HSE12 gives CoRu5W2 (space group Amm2) a cell volume of 213.5 Å³, a number of formula units Z of 2 and a volume per atom of 13.34 Å³.

optPBE-vdW gives orthorhombic TiBaO3 a unit-cell volume (Z = 2) of 133.7 Å³ and a volume per atom of 13.37 Å³.

PET-MAD-S 1.6 (machine-learned potential) gives CdCaCs2Br6 (space group Fm-3m) a volume of the unit cell of 1420 Å³ and a number of formula units Z of 4.

DFT (PBEsol) gives Ni5Pd4PtFe2 (space group Pm) a unit cell volume (Z = 1) of 149.9 Å³ and a volume per atom of 12.50 Å³.

optB86b-vdW gives SnGa4S7 (space group Pc) a cell volume of 554.9 Å³ and a number of atoms in the cell of 24.

HSEsol gives Au2La3Si4 (space group C2/m) a cell volume (Z = 2) of 399.0 Å³ and a volume per atom of 22.17 Å³.

r²SCAN+D3(BJ) predicts that SiC (space group Cmmm) has a unit-cell volume of 114.6 Å³ and a number of formula units Z of 4.

r2SCAN meta-GGA gives Sn2AgNiLa2 (space group P3m1) a unit-cell volume (Z = 1) of 152.2 Å³.

DFT (PBEsol) gives Sn3O4 (space group Pbam) a unit cell volume of 223.0 Å³ and a number of formula units Z of 2.

HSE06 hybrid DFT gives InHgN3O6 (space group R3) a volume of the unit cell (hexagonal axes) of 504.7 Å³ and a number of atoms in the cell of 33.

DFT (PBEsol) predicts that TaBaO3 (space group Pm-3m) has a unit cell volume (Z = 1) of 67.74 Å³.

DFT (PBE) gives PtIr (space group C2/m) a volume of the conventional unit cell of 120.5 Å³ and a number of atoms in the cell of 8.

r²SCAN+rVV10 predicts that Br2ClF (space group P2_1/m) has a conventional cell volume (Z = 2) of 201.9 Å³ and a volume per atom of 25.24 Å³.

r2SCAN meta-GGA predicts that ZnMg5O6 (space group P-3m1) has a unit-cell volume of 111.9 Å³ and a number of formula units Z of 1.

r2SCAN meta-GGA predicts that ZnNa2GeSe4 (space group I-4) has a unit cell volume (16 atoms) of 421.6 Å³.

r²SCAN+rVV10 predicts that Ir2Pd2S5 (space group Pc) has a volume of the unit cell (36 atoms) of 606.6 Å³ and a volume per atom of 16.85 Å³.

r2SCAN meta-GGA predicts that V5Nb (space group C2/m) has a cell volume V of 168.9 Å³ and a number of atoms in the cell of 12.

DFT (PBEsol) gives Fe3Mn (space group Pm-3m) (remark: doubtful) a unit cell volume (4 atoms) of 39.85 Å³.

DFT (PBEsol) gives Ga3Ca2Ge (space group Cm) a volume of the unit cell (12 atoms) of 248.2 Å³.

HSE06+D3(BJ) predicts that tellurantimony (Sb2Te3) has a unit cell volume (hexagonal axes) of 456.3 Å³ and a number of atoms in the cell of 15.

DFT (PBEsol) gives VGe2 (space group I4/mmm) a volume of the unit cell of 85.62 Å³ and a number of atoms in the cell of 6.

SevenNet-0 (machine-learned potential) gives Li5K7Sb4O16 (space group P2) a cell volume of 486.3 Å³ and a number of formula units Z of 1.

r²SCAN+U predicts that UO2Br2 (space group C2/m) has a unit cell volume (Z = 8) of 1619 Å³ and a volume per atom of 40.48 Å³.

LDA+U gives NiO (space group R-3m) a conventional cell volume (hexagonal axes) of 52.19 Å³ and a number of formula units Z of 3.

r2SCAN meta-GGA gives Ba2Pt6AlAs (space group R-3m) a conventional cell volume (hexagonal axes) of 655.5 Å³ and a number of atoms in the cell of 30.

r2SCAN meta-GGA predicts that Nd2GeB2O8 (space group Pbcn) has a unit cell volume (52 atoms) of 586.0 Å³.

DFT (PBE) gives Pb5S4Se (space group P-1) a volume of the conventional unit cell of 277.1 Å³ and a number of formula units Z of 1.

PET-OMat-S (machine-learned potential) predicts that AlIn4N3Sb2 (space group Imm2) has a unit cell volume (20 atoms) of 429.6 Å³.

PET-OMat-S (machine-learned potential) gives GaNi2Mn (space group P4/mmm) (remark: not the ground state) a conventional cell volume (4 atoms) of 48.97 Å³ and a volume per atom of 12.24 Å³.

MS-B86bl gives CdZrF6 (space group R-3) a unit cell volume (hexagonal axes) of 473.9 Å³ and a number of formula units Z of 3.

optB86b-vdW gives NbTa4VC6 (space group P3m1) a unit cell volume (12 atoms) of 129.6 Å³.

GFN1-xTB (tight binding) gives SiSn (space group Pmma) a conventional cell volume of 107.5 Å³, a number of formula units Z of 2 and a volume per atom of 26.87 Å³.